DFT results

Formula; Symmetry; Case; Theory; Remark; Result
Co6W7; R-3m; -; r2SCAN meta-GGA; -; calculated band gap with spin-orbit coupling 0.00 eV
AtBr5Tl6; C2/m; -; r2SCAN+rVV10 shifted to the HSE06 gap; -; "calculated onset above band gap 0.08 eV; onset of direct absorption at 10 per μm 3.43 eV; direct absorption at 589 nm 0.00 per μm; efficiency of an ideal solar cell 0.5 μm thick by direct absorption 10.2 %"
AlIn2N3; P-3m1; under 6 GPa; WC; -; calculated band gap 1.3 eV
Sr3AgBiO6; R-3c; at 300 K; r2SCAN meta-GGA; -; "frequency below which heat is carried (50%) 44 cm-1; frequency below which heat is carried (90%) 181 cm-1"
Ba6Ca2Ir3O18Ru; Cm; -; HSE06 hybrid DFT; -; calculated least direct gap 0.43 eV
CH3I; Pnma; -; r2SCAN+rVV10; -; "electron density of states mass 1.5 m_e; effective density of conduction states at 300 K 4.6e+19 per cm³; distance to the next conduction band 0.29 eV; hole mass 2.1 m_e; hole density of states mass 3.8 m_e; effective density of valence states at 300 K 1.9e+20 per cm³"
ScInAl2N4; Cm; -; DFT (PBEsol); -; volume 10 Å³/atom
LuO6PaSr2; P2_1/c; -; r2SCAN meta-GGA; -; "nearest neighbours (Pa–O) 2.18 Å; nearest neighbours (Lu–O) 2.22 Å; nearest neighbours (Sr–O) 2.50 Å"
paramontroseite O2V; Pnma; under biaxial strain of -1.2% in the (010) plane; PBEsol+DMFT; -; "largest lasting moment of a d shell in the paramagnet 0.682 μB; largest instantaneous moment of a d shell 1.584 μB; mass enhancement of the quasiparticles 2.059"
Al3La2RhSi2Y; Amm2; -; r2SCAN meta-GGA; -; "interband ε2 (3 eV) 17; interband ε2 (5 eV) 8.7"
β-SiZr; Cmcm; V_Si×, Si-rich growth conditions; r2SCAN meta-GGA; -; formation energy 2.8 eV
Ge2Ni2Np; P4/mmm; -; r2SCAN meta-GGA; -; "density of states within about 0.4 eV of the Fermi level 1.100 states/eV per atom; largest spin moment on one atom 3.583 μB"
LiZn(CO3)(OH); Pmn2_1; N_O, Wyckoff site 2a, x = 0, y = 0.15, z = 0.2; HSE06 hybrid DFT; further charges may be stable; "transition level above valence band (0/-1) 2.82 eV; transition level below conduction band (0/-1) 3.11 eV"
Cu (001) in contact with CaWO4 (112); -; -; r2SCAN+rVV10; this method failed a lab check: a work of adhesion's change between two substrates; "work of separation 0.76 J/m²; work of adhesion (at most twice the metal's surface energy) 0.76 J/m²; contact angle 129 degrees"
L12 VRh3 (110)/monoclinic Lu2WO6 (001); -; -; r2SCAN+rVV10; this method failed a lab check: work of separation; work of separation 2.90 J/m²
Ga2Se4Zn; P-42m; evaluated at temperature T = 600 K; r2SCAN meta-GGA; -; "lattice thermal conductivity (a) 5.1 W/(m K); lattice thermal conductivity (b) 5.1 W/(m K); lattice thermal conductivity (c) 3.8 W/(m K)"